First-principles data

r²SCAN gives CdSrP$_{2}$O$_{7}$ (P2$_{1}$/c) a volume of the conventional unit cell of 602.4 Å³ and a number of atoms in the cell of 44.
r²SCAN+D4 predicts that CuLiBrCl (R3m) has a unit-cell volume (hexagonal axes, Z = 3) of 257.0 Å³.
HSE06 gives Ti$_{3}$GeO$_{8}$ (Immm) a unit cell volume (Z = 2) of 241.2 Å³.
LDA gives ZnAgIn$_{2}$ (P4mm) a volume of the conventional unit cell (Z = 1) of 77.04 Å³.
rVV10 predicts that ZrMoSe2Te2 (P2/m) has a unit cell volume of 155.0 Å³, a number of atoms in the cell of 6 and a volume per atom of 25.84 Å³.
PET-OMat-S (machine-learned potential) predicts that Al$_{3}$ZnEu (F222) has a cell volume (Z = 4) of 415.1 Å³.
rev-vdW-DF2 gives Hf2S2SeTe (P3m1) a unit cell volume (6 atoms) of 148.2 Å³.
LDA gives Y$_{2}$C$_{3}$N$_{6}$ (C2/m) a conventional cell volume (22 atoms) of 264.3 Å³.
PBEsol predicts that Cs2TiCl6 (Fm-3m) has a cell volume (Z = 4) of 1057 Å³.
r²SCAN+U gives Ta3W(PO4)6 (R3) a cell volume (hexagonal axes) of 1459 Å³ and a number of formula units Z of 3.
PET-MAD-S 1.6 (machine-learned potential) gives PtMg$_{2}$O$_{4}$ (Imma) a unit-cell volume of 310.4 Å³, a number of atoms in the cell of 28 and a volume per atom of 11.09 Å³.
PBEsol gives YRh4Ga2Al (R-3m) a unit-cell volume (hexagonal axes) of 354.2 Å³, a number of atoms in the cell of 24 and a volume per atom of 14.76 Å³.
MACE-MPA-0 (machine-learned potential) predicts that ordered Mo$_{0.5}$W$_{0.5}$B (I4$_{1}$md) has a cell volume of 167.6 Å³ and a number of atoms in the cell of 16.
MACE-MPA-0 (machine-learned potential) gives Al$_{3}$In$_{3}$PAs$_{5}$ (P3m1) a volume of the conventional unit cell of 310.2 Å³ and a number of atoms in the cell of 12.
MS-PBEl gives La$_{2}$KCsO$_{4}$ (P-6m2) a unit cell volume of 162.9 Å³, a number of formula units Z of 1 and a volume per atom of 20.36 Å³.
r²SCAN gives Pd3Au2Ga2 (C2/m) a volume of the unit cell (Z = 2) of 225.4 Å³ and a volume per atom of 16.10 Å³.